First-principles data

At the HSE06+D3 level, K2O (space group P-62m) shows a calculated minimum direct band gap of 3.77 eV, a crystallographic density Dx of 2.86 g/cm^3 and an energy relative to competing phases of 21 meV/atom. When K2O (CaF2 type, Fm-3m) is measured, the density is 2.32 g/cm³.
According to HSE06 hybrid DFT, Nb2Sb3O8(BO3) (space group P-1) has a calculated minimum direct band gap of 3.59 eV.